Calculated properties

LaTiPt<sub>2</sub>Al in I-4m2, tetragonal | DFT (r2SCAN) | energy above hull (E<sub>hull</sub>): 7 meV atom⁻¹ | cohesive energy of the solid: 5.81 eV/atom | N(E<sub>F</sub>): 0.94 per eV per atom | unrenormalised electronic heat capacity coefficient: 11.05 mJ/(mol K²) | density: 9.99 g cm⁻³ | formation enthalpy with spin-orbit coupling: -1.099 eV/atom
Ru<sub>6</sub>CoNi<sub>3</sub> in P4mm, tetragonal, -2.4% biaxial strain in the (001) plane | PBEsol+DMFT | electronic specific-heat coefficient γ: 45.90 mJ/(mol K²)
ScPd<sub>7</sub>Sb<sub>2</sub> in I4/mmm, tetragonal | DFT (r2SCAN) | energy above hull (E<sub>hull</sub>): 33 meV atom⁻¹ | cohesive energy of the solid: 4.39 eV/atom | N(E<sub>F</sub>): 0.28 per eV per atom | unrenormalised electronic heat capacity coefficient: 6.7 mJ/(mol K²) | density: 9.64 g cm⁻³ | formation enthalpy with spin-orbit coupling: -0.598 eV/atom
La<sub>3</sub>Pd<sub>9</sub>PtB<sub>2</sub> in P-3m1, trigonal | DFT (r2SCAN) | energy above hull (E<sub>hull</sub>): 82 meV atom⁻¹ | cohesive energy of the solid: 5.13 eV/atom | N(E<sub>F</sub>): 0.31 per eV per atom | unrenormalised electronic heat capacity coefficient: 11.1 mJ/(mol K²) | density: 9.69 g cm⁻³ | formation enthalpy with spin-orbit coupling: -0.674 eV/atom
iron diphosphide (FeP2) in I4/mcm, tetragonal | PBEsol+DMFT | electronic specific-heat coefficient γ: 3.936 mJ/(mol K²)
CrCo<sub>2</sub>Ir in P4/mmm, tetragonal | DFT (r2SCAN) | energy above hull (E<sub>hull</sub>): 93 meV atom⁻¹ | cohesive energy of the solid: 5.05 eV/atom | N(E<sub>F</sub>): 0.67 per eV per atom | unrenormalised electronic heat capacity coefficient: 6.36 mJ/(mol K²) | density: 12.25 g cm⁻³ | formation enthalpy with spin-orbit coupling: -0.032 eV/atom
CrPd<sub>2</sub>Au<sub>6</sub> in C2/m, monoclinic | DFT (r2SCAN) | energy above hull (E<sub>hull</sub>): 0.0 meV atom⁻¹ | cohesive energy of the solid: 3.69 eV/atom | N(E<sub>F</sub>): 0.37 per eV per atom | unrenormalised electronic heat capacity coefficient: 7.83 mJ/(mol K²) | density: 16.03 g cm⁻³ | formation enthalpy with spin-orbit coupling: -0.118 eV/atom
Ni<sub>3</sub>Sn<sub>4</sub> co-doped with Pt (1 of 9 Ni sites) and Al (6 of 12 Sn sites) | DFT (r2SCAN) (remark: it fails the test of stability) | relative formation volume: -5.46 % | heat of formation (ΔH<sub>form</sub>): -0.367 eV/atom | energy above competing phases: 0.15 eV/atom
PdInSn in R3m | PBEsol+DMFT | electronic specific-heat coefficient γ: 2.892 mJ/(mol K²)
SrPtAuBi<sub>2</sub> in P2<sub>1</sub>/m, monoclinic | r²SCAN+rVV10 | energy above hull (E<sub>hull</sub>): 84 meV atom⁻¹ | cohesive energy of the solid: 3.92 eV/atom | N(E<sub>F</sub>): 0.39 per eV per atom | unrenormalised electronic heat capacity coefficient: 4.65 mJ/(mol K²) | density: 11.23 g cm⁻³ | formation enthalpy with spin-orbit coupling: -0.474 eV/atom
Rb<sub>2</sub>NaCu<sub>2</sub>Br<sub>6</sub> in C2/m, monoclinic | r²SCAN+rVV10 | energy above hull (E<sub>hull</sub>): 47 meV atom⁻¹ | cohesive energy of the solid: 3.01 eV/atom | N(E<sub>F</sub>): 0.37 per eV per atom | unrenormalised electronic heat capacity coefficient: 9.6 mJ/(mol K²) | density: 3.86 g cm⁻³
ScRhPtSn in I-4m2, tetragonal | PBEsol+DMFT | electronic specific-heat coefficient γ: 3.088 mJ/(mol K²)
LaMg<sub>2</sub> in P6<sub>3</sub>/mmc, hexagonal | DFT (r2SCAN) | energy above hull (E<sub>hull</sub>): 13 meV atom⁻¹ | cohesive energy of the solid: 2.59 eV/atom | N(E<sub>F</sub>): 0.96 per eV per atom | unrenormalised electronic heat capacity coefficient: 6.81 mJ/(mol K²) | density: 3.66 g cm⁻³; vs expt.: LaMg2 (Fd-3m): Sommerfeld coefficient 12.69 mJ/(mol K²), density 3.677 g/cm³
ZrTiSe<sub>4</sub> in P2/m, monoclinic, -3% uniaxial strain along [010] | PBEsol+DMFT | electronic specific-heat coefficient γ: 1.584 mJ/(mol K²)
La<sub>8</sub>GeAs<sub>5</sub> in I-4, tetragonal | ab initio molecular dynamics (r²SCAN+rVV10, at a learned potential's melting point) | enthalpy of fusion from ab initio molecular dynamics: 396 kJ/mol | relative volume change upon fusion: 7.9 % | volume of the solid at the calculated melting point from ab initio molecular dynamics: 30.27 A^3/atom | DFT-MD liquid density ρ<sub>L</sub> at the computed T<sub>m</sub>: 5.66 g cm⁻³ | atom-averaged self-diffusivity of the melt at the predicted melting point from first-principles molecular dynamics: 1.4 10⁻⁵ cm²/s | electronic density of states at the Fermi energy, N(E<sub>F</sub>), in the molten state at the predicted melting temperature (ab initio MD): 0.78 per eV and atom
Ag<sub>2</sub>SbTe<sub>2</sub> in Pm, monoclinic | r²SCAN+rVV10 | energy above hull (E<sub>hull</sub>): 132 meV atom⁻¹ | cohesive energy of the solid: 2.79 eV/atom | N(E<sub>F</sub>): 0.25 per eV per atom | unrenormalised electronic heat capacity coefficient: 2.90 mJ/(mol K²) | density: 6.91 g cm⁻³ | formation enthalpy with spin-orbit coupling: 0.045 eV/atom
BiPt<sub>2</sub>Te<sub>2</sub> in P6<sub>3</sub>/mmc, hexagonal | r²SCAN+rVV10 | energy above hull (E<sub>hull</sub>): 53 meV atom⁻¹ | cohesive energy of the solid: 4.28 eV/atom | N(E<sub>F</sub>): 0.41 per eV per atom | unrenormalised electronic heat capacity coefficient: 4.85 mJ/(mol K²) | density: 11.79 g cm⁻³ | formation enthalpy with spin-orbit coupling: -0.258 eV/atom
Sr<sub>3</sub>Au<sub>2</sub>Ga<sub>9</sub> in Immm, orthorhombic | DFT (r2SCAN) | energy above hull (E<sub>hull</sub>): 92 meV atom⁻¹ | cohesive energy of the solid: 3.18 eV/atom | N(E<sub>F</sub>): 0.30 per eV per atom | unrenormalised electronic heat capacity coefficient: 9.9 mJ/(mol K²) | density: 7.33 g cm⁻³ | formation enthalpy with spin-orbit coupling: -0.485 eV/atom
Ba<sub>2</sub>Au<sub>4</sub>GaSi<sub>3</sub> in P-4m2, tetragonal | DFT (r2SCAN) | energy above hull (E<sub>hull</sub>): 41 meV atom⁻¹ | cohesive energy of the solid: 3.97 eV/atom | N(E<sub>F</sub>): 0.43 per eV per atom | unrenormalised electronic heat capacity coefficient: 10.1 mJ/(mol K²) | density: 9.35 g cm⁻³ | formation enthalpy with spin-orbit coupling: -0.536 eV/atom
Cr<sub>2</sub>MnCo in Pmmm, orthorhombic | DFT (r2SCAN) | energy above hull (E<sub>hull</sub>): 83 meV atom⁻¹ | cohesive energy of the solid: 3.74 eV/atom | N(E<sub>F</sub>): 0.46 per eV per atom | unrenormalised electronic heat capacity coefficient: 4.32 mJ/(mol K²) | density: 7.32 g cm⁻³
Ir4Ni in I4/m, (100) surface, 6.0 Å film | PBEsol+DMFT | electronic specific-heat coefficient γ: 18.495 mJ/(mol K²)
Ni<sub>3</sub>In co-doped with Cu (7 of 18 Ni sites) and Zn (2 of 6 In sites) | DFT (r2SCAN) | relative formation volume: -9.63 % | heat of formation (ΔH<sub>form</sub>): -0.0631 eV/atom | energy above competing phases: 0.053 eV/atom
Y3NbRu4 in P4/mmm | PBEsol+DMFT | electronic specific-heat coefficient γ: 8.384 mJ/(mol K²)
SnPbSi<sub>6</sub> in P-42m, tetragonal | PET-OMAD-S (machine-learned potential) | lowest optical-branch frequency at the BZ center (negative for an imaginary mode): 46.72 cm-1 | average linear CTE at 300 K: 6.104 ×10⁻⁶ K⁻¹ | Grüneisen parameter at 300 K: 0.830 | isobaric heat capacity at 300 K: 173.76 J/(mol K) | third-law entropy at 298.15 K: 226.00 J/(mol K)